DFT results

Formula; Space group; Case; Theory; Remark; Result
(20-1)-oriented Cu₂CdGeTeSe₃ surface; Cm; outermost layer Se, subsurface 2 Cu, from the bulk band edges; HSE; -; surface electron affinity χ 5.14 eV
ZrI2; P-1; -; r²SCAN+rVV10; -; shortest Zr–I bond length 2.86 angstrom
Zr3In2Ga; P4/mmm; -; r²SCAN+SOC; -; volume per atom 20.8 Å^3/atom
K2NiF4-type Ca₂SiO₄; -; Ru dopant on a Si site, site fraction 1/5; r²SCAN+rVV10; -; "total spin moment per cell 2 Bohr magnetons; max. atomic spin moment m_s 1.172 Bohr magnetons"
Sc₄ZrFe₅; P4/mmm; under 2 GPa pressure; HSE; -; "density of states N(E) averaged over approximately E_F ± 0.2 eV 0.537 states/eV per atom; spin polarization around the Fermi energy -19.70 %; max. atomic spin moment m_s 2.535 Bohr magnetons"
Tl3CdNi4O14; R-3m; double counting: following, bands: r2scan, kelvin: 600; r²SCAN+DMFT at 600 K, paramagnetic; -; "PM-state E_gap (DMFT) 0.0 eV; DMFT mass enhancement 1.03; Sommerfeld parameter γ per f.u. in dynamical mean-field theory (DMFT) 43.4 mJ/(mol K²); largest dynamically screened local magnetic moment along a single axis in the paramagnetic phase (DMFT) 0.05 Bohr magnetons; largest instantaneous local magnetic moment along one axis from DMFT 1.20 Bohr magnetons"
TmCu₄Ag; F-43m; -; r²SCAN; -; "Tm-5d N(E_F) per eV per Tm atom 1.08; Cu-3d N(E_F) per eV per Cu atom 0.18; Ag-4d N(E_F) per eV per Ag atom 0.026"
BaLuO₆Br; P312; -; B3LYP; -; calculated E_gap 3.17 eV
LiCaSb; Pnma; free holes; HSE06 + spin-orbit coupling; -; "thermopower S with 1e+18 carriers/cm³ at 900 K 510 μV K⁻¹; thermopower S with 1e+19 carriers/cm³ at 900 K 325 μV K⁻¹; thermopower S with 1e+20 carriers/cm³ at 900 K 161 μV K⁻¹"
rock-salt SrO; Fm-3m; Sr migration by the vacancy mechanism, charge: 2, path: the easiest; HSE06 on a learned potential's paths; -; E_mig 1.70 eV
C₃₆H₂₆Br₂N₂O₈; P-1; -; r²SCAN+rVV10; -; "principal EFG component V_zz at the N site 2.40 ×10²¹ V/m²; electric field gradient asymmetry η at the nitrogen nucleus 0.51; abs(C_Q) for N 1.19 MHz; maximum nitrogen nuclear quadrupole resonance (NQR) frequency 1.04 MHz; principal EFG component V_zz at the Br site 72.6 ×10²¹ V/m²; electric field gradient asymmetry η at the bromine nucleus 0.12"
Dy₃NSe₃; Pnma; -; r²SCAN; 4f levels left out; "E_above_hull 12 meV/atom; ρ 7.58 g/cm³"
K₂CdUS₄; P2/m; -; r²SCAN+rVV10; -; local magnetic moment on U 1.91 Bohr magnetons
GdVO4; I41/a; -; HSE; -; "calculated direct band gap 4.48 eV; calculated E_g (with SOC) 4.45 eV"
Cr (111) (Im-3m) on a CaCd₂Sb₂ (0001) (P-3m1) substrate; -; -; r²SCAN+rVV10; this method failed a lab check: work of separation; work of separation per unit area 2.02 J m-2
Co2TiSn; P63/mmc; -; r²SCAN + spin-orbit coupling; -; "μ_orb of Co (spins ∥ c) 0.030 Bohr magnetons; orbital moment μ_L of Co for spins parallel to the a axis 0.042 Bohr magnetons; orbital moment μ_L of Ti for spins parallel to the a axis -0.003 Bohr magnetons"
CdZnInSbTe2; Cc; bands: hse06, direction: fastest, kelvin: 300, field: 100, length: 50; ensemble Monte Carlo (on r²SCAN's valleys corrected by HSE06); -; "peak electron drift velocity 1.47 10⁷ cm/s; E-field to attain 90% of max. electron velocity 5.4 kV/cm; electric field at peak electron drift velocity 7.2 kV/cm; drop in electron drift velocity from its peak to its value at twice the peak field 25 %; drift velocity of electrons in an electric field of 100 kV/cm 0.46 10⁷ cm/s; ensemble-averaged electron energy at a field strength of 100 kV/cm 0.757 eV"
KSnBr₃; Cmcm; -; r²SCAN+rVV10; -; "E_above_hull 15 meV/atom; cohesive energy (E_coh) 3.06 eV per atom; ρ 4.01 g/cm³; formation energy with SOC -1.287 eV per atom"
TlCdF2Br; P4mm; sheet, 3 layers; r²SCAN+rVV10; -; cleaving energy 1.93 J m-2
Sr₅GeAs₂; Pnma; -; HSE; -; formation enthalpy -0.97 eV per atom
La₅Sn₂Sb; I4/mcm; -; r²SCAN; -; "La-projected spin moment magnitude from a calculation with spin-orbit coupling 0.31 Bohr magnetons; total spin magnetic moment with spin-orbit coupling 3.66 μB per formula unit"
Sc₂TiRh₅Si₂; P4/mbm; -; r²SCAN; -; formation enthalpy -1.02 eV per atom
HfCrZn₄; F-43m; -; r²SCAN; -; "hafnium 5d occupation number per atom 3.7; hafnium 5d band centre (filled states only, Fermi level at zero) -2.38 eV; chromium 3d occupation number per atom 5.3; chromium 3d band centre (filled states only, Fermi level at zero) -1.94 eV; zinc 3d occupation number per atom 9.9; zinc 3d band centre (filled states only, Fermi level at zero) -7.86 eV"
nine-layer rhombohedral BaRuO₃; -; Bi dopant on a Ba site (site 2 of 2), site fraction 1/6; vdW-DF2; -; density of states N(E) averaged over approximately E_F ± 0.4 eV 0.562 states/eV per atom